1. Ba5MnN5 [C2/m]: r2SCAN maximum spin moment within an atomic sphere 0.74 Bohr magnetons
2. Ta₃MnMg₃N₈ [R3̄m]: r2SCAN maximum spin moment within an atomic sphere 2.57 Bohr magnetons
3. CuTi₂O₁₀P₂ [P2₁/c]: r2SCAN+U maximum spin moment within an atomic sphere 0.73 Bohr magnetons, average spin splitting in the highest 1 eV of occupied states 0.024 eV, average spin splitting in the lowest 1 eV of unoccupied states 0.008 eV, energy by which the best altermagnetic configuration is favored over the best non-altermagnetic one 0.0 meV per magnetic atom
4. Ni₂EuGe₂ [I4/mmm]: r2SCAN maximum spin moment within an atomic sphere 6.72 Bohr magnetons